First-principles data

formula, theory, remark, Ec − EF at the interface [eV], EF − Ev at the interface [eV]
GaN(0001̄) contacted by Hf₅Ga₃, r2SCAN with HSE06 band edges, this method failed its lab check, 0.48, 2.68
AuZn(110)/AlP(110), r2SCAN+rVV10 with HSE06 band edges, this method failed a lab check: a barrier's change between two metals on one substrate, 0.78, 1.49
Pd₂Ge(101̄0)/HfS₃(001), r2SCAN+rVV10 with HSE06 band edges, this method failed a lab check: a barrier's change between two metals on one substrate, 0.73, 1.20
CuAu₃(111)/SnNb₂O₆(100), r2SCAN+rVV10 with HSE06 band edges, this method failed a lab check: a barrier's change between two metals on one substrate, 0.939, 1.54